Simulation summary

When electrons in Ag2CuPTe4 (space group I-4) is calculated with r2SCAN + spin-orbit coupling (remark: The undoped crystal's own electrons and holes change the coefficient by 10 μV/K or more up to 10¹⁹ per cm³ at 300 K, up to 10²⁰ at 600 K and up to 10²⁰ at 900 K, and the second set's often at heavier doping and lower temperature too. Those values, of which some even have their sign reversed, hang on the overlap, and on giving electrons and holes the same relaxation time. r2SCAN can close a real gap. HSE06 gives these bands a gap of 0.37 eV), the Seebeck coefficient at 600 K (doping 1e+18 per cm³) is 10 μV/K, the Seebeck coefficient at 600 K (doping 1e+19 per cm³) is -8 μV/K, the Seebeck coefficient at 600 K (doping 1e+20 per cm³) is -104 μV/K and the Seebeck coefficient at 600 K (doping 1e+21 per cm³) is -74 μV/K.
We ran r2SCAN + spin-orbit coupling on holes in Hf2ZrNi4Bi4 (space group I-42m, No. 121) (remark: The undoped crystal's own electrons and holes change the coefficient by 10 μV/K or more up to 10¹⁸ per cm³ at 600 K and up to 10²⁰ at 900 K, and the second set's often at heavier doping and lower temperature too. Those values, of which some even have their sign reversed, hang on the gap, and on giving electrons and holes the same relaxation time. HSE06 gives these bands a gap of 0.63 eV) and found that its Seebeck coefficient at 600 K (doping 1e+18 per cm³) is 411 μV/K, its Seebeck coefficient at 600 K (doping 1e+19 per cm³) is 472 μV/K, its Seebeck coefficient at 600 K (doping 1e+20 per cm³) is 284 μV/K and its Seebeck coefficient at 600 K (doping 1e+21 per cm³) is 120 μV/K.
When a-Co0.4Fe0.4B0.2 is calculated with r2SCAN meta-GGA (remark: a learned potential made the glass), the density is 7.837 g/cm³, the mean coordination is 12.3, the mean bond length is 2.444 Å and the formation energy is 0.00192 eV/atom.
When La2AgC2 (space group C2/c, No. 15) is calculated with r2SCAN meta-GGA, the electrons per atom (filled shells, C 2p) is 3.0 and the band centre from the Fermi level (filled shells, C 2p) is -4.15 eV.
When LaCrSe3 (space group R-3) is calculated with DFT (PBEsol), the formation energy is -1.2 eV per atom.
We ran r2SCAN meta-GGA on Cr3PtAu4 (space group Cmmm) (remark: not the ground state) and found that its bulk modulus is 137 GPa.
When SrHfFe4Ge4 (space group C2/m, No. 12) is calculated with DFT (PBEsol), the volume is 16 Å³ per atom.
When LiCuGa2Te4 (space group I-4) is calculated with r2SCAN+rVV10 shifted to the HSE06 gap, the refractive index at long wavelengths is 2.89, the electronic permittivity is 8.33, the refractive index at 589 nm is 3.48, the birefringence at long wavelengths is 0.016, the birefringence at 589 nm is 0.052 and the onset of direct absorption at 1 per μm is 1.93 eV.
We ran r2SCAN meta-GGA on alpha-PdBi2 and found that its resistivity times mean free path along worst axis is 24.0 ×10⁻¹⁶ Ω m².
We ran r2SCAN+D3(BJ) on C6H2I4 (space group P2_1/c, No. 14) (remark: doubtful: it includes the strain energy of another functional's geometry) and found that its formation energy is 0.1 eV per atom.
We ran an optimally tuned hybrid (PBE-based, with a spin-orbit correction) on spinel ZnSc2O4 and found that its calculated excess of the least direct gap over the band gap, by the optimally tuned hybrid is 0.00 eV.
We ran r2SCAN+rVV10 on NbSe2 (space group R-3m, No. 166) and found that its mean Bader charge (Nb) is 1.59 e and its mean Bader charge (Se) is -0.79 e.
When Sc3Ir4Sn (space group R-3m, No. 166) is calculated with r2SCAN meta-GGA, the mean interband ε2 from 800 to 2500 nm is 36.
We ran r2SCAN meta-GGA on Ca4PtAu (space group P4/mmm) and found that its interband ε2 (3 eV) is 2.6 and its interband ε2 (5 eV) is 4.3.
We ran r2SCAN+rVV10 on LaYNiS5 (space group P2_1/m, No. 11) and found that its density is 4.55 g/cm³, its energy above competing phases is 193 meV/atom and its cohesive energy is 5.15 eV/atom.
When AgCrTe4 (space group P2/m, No. 10) is calculated with r2SCAN+rVV10, the states at the Fermi level per eV per atom of its element (Ag 4d) is 0.13, the states at the Fermi level per eV per atom of its element (Cr 3d) is 0.21, the states at the Fermi level per eV per atom of its element (Te 5s) is 0.011 and the states at the Fermi level per eV per atom of its element (Te 5p) is 0.33.
We ran DFT (PBEsol) on wurtzite MgS (space group P63mc) (started as wurtzite) and found that its formation energy is -1.4 eV per atom. As measured, MgS (rock-salt, Fm-3m) has a formation enthalpy of -351 kJ/mol (298 K).
When Ti2AgAu (space group P4mm, No. 99) is calculated with r2SCAN meta-GGA, the interband ε2 (0.5 eV) is 7.6, the interband ε2 (0.75 eV) is 22, the interband ε2 (1 eV) is 39, the interband ε2 (1.25 eV) is 28, the interband ε2 (1.5 eV) is 31 and the interband ε2 (2 eV) is 27.
We ran r2SCAN+rVV10 with HSE06 band edges on interstitial Li in Cs2LiScCl6 (space group R-3m) (remark: further charges may be stable) and found that its emission width at 300 K (hole capture at charge 0) is 0.52 eV.
We ran r2SCAN meta-GGA on Ga2GeTe (space group I-42d, No. 122) and found that its shear modulus is 33 GPa and its Young's modulus is 83 GPa.
When I-42d SiO2(101) on Pnna BiNbO4(010) is calculated with r2SCAN+rVV10, the shortest distance across is 1.60 Å.
When TaSe2 (space group Fmm2) is calculated with r2SCAN+rVV10 shifted to the HSE06 gap, the calculated onset above band gap is 0.10 eV, the onset of direct absorption at 10 per μm is 0.69 eV, the direct absorption at 589 nm is 9.0 per μm and the efficiency of an ideal solar cell 0.5 μm thick by direct absorption is 13.5 %.
We ran r2SCAN meta-GGA on Sc3InAl2N6 (space group Cm) and found that its volume is 13 Å³ per atom.
When Li2CoW2O8 (space group P-1, No. 2) is calculated with r2SCAN+U, the mean Bader basin volume (Li) is 2.9 Å³, the mean Bader basin volume (Co) is 9.1 Å³, the mean Bader basin volume (W) is 8.9 Å³ and the mean Bader basin volume (O) is 12.9 Å³.